Calculated properties

1. ScAgAuAl [#216]: r²SCAN PDOS(E_F) of scandium 3d orbitals per eV per atom of Sc 0.75, PDOS(E_F) of silver 4d orbitals per eV per atom of Ag 0.063, PDOS(E_F) of gold 5d orbitals per eV per atom of Au 0.086, PDOS(E_F) of aluminum 3p orbitals per eV per atom of Al 0.35
2. La3Pd3Ge8 [C2/m]: r²SCAN PDOS(E_F) of lanthanum 5d orbitals per eV per atom of La 0.32, PDOS(E_F) of lanthanum 4f orbitals per eV per atom of La 0.10, PDOS(E_F) of palladium 4d orbitals per eV per atom of Pd 0.21, PDOS(E_F) of germanium 4s orbitals per eV per atom of Ge 0.057, PDOS(E_F) of germanium 4p orbitals per eV per atom of Ge 0.30
3. YZn [Cmcm]: r²SCAN PDOS(E_F) of yttrium 4d orbitals per eV per atom of Y 1.23, PDOS(E_F) of zinc 3d orbitals per eV per atom of Zn 0.013
4. Ba2CuAu3Sn4 [P-4m2]: r²SCAN PDOS(E_F) of barium 5d orbitals per eV per atom of Ba 0.42, PDOS(E_F) of copper 3d orbitals per eV per atom of Cu 0.13, PDOS(E_F) of gold 5d orbitals per eV per atom of Au 0.10, PDOS(E_F) of tin 5s orbitals per eV per atom of Sn 0.064, PDOS(E_F) of tin 5p orbitals per eV per atom of Sn 0.51
5. Fe2RhPt2 [#12]: r²SCAN PDOS(E_F) of iron 3d orbitals per eV per atom of Fe 0.67, PDOS(E_F) of rhodium 4d orbitals per eV per atom of Rh 0.57, PDOS(E_F) of platinum 5d orbitals per eV per atom of Pt 0.28
6. Sc6Cu5Ag [#65]: r²SCAN PDOS(E_F) of scandium 3d orbitals per eV per atom of Sc 0.78, PDOS(E_F) of copper 3d orbitals per eV per atom of Cu 0.10, PDOS(E_F) of silver 4d orbitals per eV per atom of Ag 0.058
7. HfTa5 [Cmmm]: r²SCAN PDOS(E_F) of hafnium 5d orbitals per eV per atom of Hf 1.08, PDOS(E_F) of tantalum 5d orbitals per eV per atom of Ta 1.08
8. Mg14ZnSn [#38]: r²SCAN PDOS(E_F) of zinc 3d orbitals per eV per atom of Zn 0.007, PDOS(E_F) of tin 5s orbitals per eV per atom of Sn 0.054, PDOS(E_F) of tin 5p orbitals per eV per atom of Sn 0.56
9. Ca2IrZn3 [#166]: r²SCAN PDOS(E_F) of calcium 3d orbitals per eV per atom of Ca 0.67, PDOS(E_F) of iridium 5d orbitals per eV per atom of Ir 0.59, PDOS(E_F) of zinc 3d orbitals per eV per atom of Zn 0.011
10. NbW2Se4S2 [#160]: r2SCAN+rVV10 PDOS(E_F) of niobium 4d orbitals per eV per atom of Nb 1.63, PDOS(E_F) of tungsten 5d orbitals per eV per atom of W 0.15, PDOS(E_F) of selenium 4p orbitals per eV per atom of Se 0.031, PDOS(E_F) of sulfur 3p orbitals per eV per atom of S 0.20
11. MgIrPdZn [#47]: r²SCAN PDOS(E_F) of iridium 5d orbitals per eV per atom of Ir 0.43, PDOS(E_F) of palladium 4d orbitals per eV per atom of Pd 0.14, PDOS(E_F) of zinc 3d orbitals per eV per atom of Zn 0.014
12. Na2RhO3 [C2/m]: r²SCAN PDOS(E_F) of rhodium 4d orbitals per eV per atom of Rh 0.46, PDOS(E_F) of oxygen 2p orbitals per eV per atom of O 0.11
13. Hf2PS2 [#166]: r2SCAN+rVV10 PDOS(E_F) of hafnium 5d orbitals per eV per atom of Hf 0.46, PDOS(E_F) of phosphorus 3p orbitals per eV per atom of P 0.073, PDOS(E_F) of sulfur 3p orbitals per eV per atom of S 0.13
14. Ca3PdIn3Ge2 [P-62m]: r²SCAN PDOS(E_F) of calcium 3d orbitals per eV per atom of Ca 0.19, PDOS(E_F) of palladium 4d orbitals per eV per atom of Pd 0.056, PDOS(E_F) of indium 5s orbitals per eV per atom of In 0.046, PDOS(E_F) of indium 5p orbitals per eV per atom of In 0.27, PDOS(E_F) of germanium 4s orbitals per eV per atom of Ge 0.006, PDOS(E_F) of germanium 4p orbitals per eV per atom of Ge 0.26
15. Ti3WMn2 [#123]: r²SCAN PDOS(E_F) of titanium 3d orbitals per eV per atom of Ti 0.96, PDOS(E_F) of tungsten 5d orbitals per eV per atom of W 0.73, PDOS(E_F) of manganese 3d orbitals per eV per atom of Mn 0.88
16. SrRuGa3 [#12]: r²SCAN PDOS(E_F) of strontium 4d orbitals per eV per atom of Sr 0.093, PDOS(E_F) of ruthenium 4d orbitals per eV per atom of Ru 0.10, PDOS(E_F) of gallium 4s orbitals per eV per atom of Ga 0.003, PDOS(E_F) of gallium 4p orbitals per eV per atom of Ga 0.051